Compound & Symmetry & Case & Theory & Result \\
\hline
Tm2ReB6 & Pbam & - & r²SCAN & imaginary part of the interband dielectric function at 0.5 eV 21; imaginary part of the interband dielectric function at 0.75 eV 22; imaginary part of the interband dielectric function at 1 eV 20; imaginary part of the interband dielectric function at 1.25 eV 17; imaginary part of the interband dielectric function at 1.5 eV 12; imaginary part of the interband dielectric function at 2 eV 12 \\
CeB4 & P4/mbm & - & r2SCAN+rVV10 & spin moment per Ce atom 0.14 Bohr magnetons \\
BaGe4O9 & P321 & at 300 K & r²SCAN & lattice component of thermal conductivity (κl) 3.5 W m⁻¹ K⁻¹; isotopically pure κph 3.5 W m⁻¹ K⁻¹; lattice thermal conductivity including grain-boundary scattering (100 nm grains) 2.7 W m⁻¹ K⁻¹; lattice thermal diffusivity 1.6 mm²/s; isochoric volumetric heat capacity 2.23 MJ/(m³ K); mode-heat-capacity-weighted average anharmonic linewidth as a percentage of frequency 1.3 \\
Ba2Ag2In3 & C2/m & - & r²SCAN & plasma frequency ωp 3.80 eV; root-mean-square Fermi velocity 5.72 ×10⁵ m/s; interconnect figure of merit ρλ 21.5 ×10⁻¹⁶ Ω m²; minimum plasma frequency 3.05 eV; max. plasma freq. 4.19 eV; resistivity–mean free path product along the best axis 18.1 ×10⁻¹⁶ Ω m² \\